monoclinic Zr3SnSe2Te6 [P2/m, monoclinic] by DFT-LDA → near-Fermi-level density of states (DOS, window half-width ≈ 0.4 eV) 0.422 states/eV per atom
Ba2MgCu3Sb2P2 [Pm], 2 + 2 superlattice by TASK → near-Fermi-level density of states (DOS, window half-width ≈ 0.4 eV) 0.188 states/eV per atom
MnNi5P [P4/mmm], neutral P-on-Mn antisite, 28-atom cell by DFT (PBEsol) → near-Fermi-level density of states (DOS, window half-width ≈ 0.4 eV) 0.576 states/eV per atom, spin polarization near E_F 26.91 %, net μ_spin per cell 13.45 μ_B, largest local magnetic moment (spin contribution) 3.426 μ_B
tetragonal Ta-V-Sn compound Ta3V4Sn [P4/mmm, tetragonal], neutral Sn vacancy, 32 atoms per supercell by vdW-DF3-opt2 → near-Fermi-level density of states (DOS, window half-width ≈ 0.4 eV) 1.276 states/eV per atom
tetragonal Eu-Zn compound EuZn [P4/mmm, tetragonal] by LDA+U → near-Fermi-level density of states (DOS, window half-width ≈ 0.4 eV) 0.610 states/eV per atom, largest local magnetic moment (spin contribution) 6.754 μ_B
monoclinic Hf2ZrAgN (hafnium zirconium silver nitride) [P2/m, monoclinic] by r2SCAN meta-GGA → near-Fermi-level density of states (DOS, window half-width ≈ 0.4 eV) 0.486 states/eV per atom
Sr3LiPd3 [Cmcm], +1.8% shear strain between [010] and [100] by DFT-LDA → near-Fermi-level density of states (DOS, window half-width ≈ 0.4 eV) 0.416 states/eV per atom
Au [Im-3m] by WC → near-Fermi-level density of states (DOS, window half-width ≈ 0.4 eV) 0.285 states/eV per atom
rhombohedral OsBi6O12 (osmium bismuth oxide) [R-3, rhombohedral], at p = 4 GPa by r2SCAN meta-GGA → near-Fermi-level density of states (DOS, window half-width ≈ 0.4 eV) 0.312 states/eV per atom
PtPdAgIn [Cmm2] by HSE06 hybrid DFT → near-Fermi-level density of states (DOS, window half-width ≈ 0.4 eV) 0.252 states/eV per atom
monoclinic Zr-Rh compound ZrRh5 [P2/m, monoclinic] by TM → near-Fermi-level density of states (DOS, window half-width ≈ 0.4 eV) 1.087 states/eV per atom
monoclinic La4PdPt3Si4 (lanthanum palladium platinum silicide) [C2, monoclinic] by DFT (PBEsol) → near-Fermi-level density of states (DOS, window half-width ≈ 0.4 eV) 0.675 states/eV per atom
tetragonal diplatinum silicide (Pt2Si) [I4/mmm, tetragonal] by HSE06 hybrid DFT → near-Fermi-level density of states (DOS, window half-width ≈ 0.4 eV) 0.212 states/eV per atom
monoclinic Mg-Pt-Au-Ga compound Mg2PtAuGa [C2/c, monoclinic] by SG4 → near-Fermi-level density of states (DOS, window half-width ≈ 0.4 eV) 0.305 states/eV per atom
Ti4NbVSi4 [P4/m] by revTPSS → near-Fermi-level density of states (DOS, window half-width ≈ 0.4 eV) 0.564 states/eV per atom
L21 TiCu2Al, Ge on the Ti site, 1 in every 8 substituted by DFT-LDA → near-Fermi-level density of states (DOS, window half-width ≈ 0.4 eV) 0.389 states/eV per atom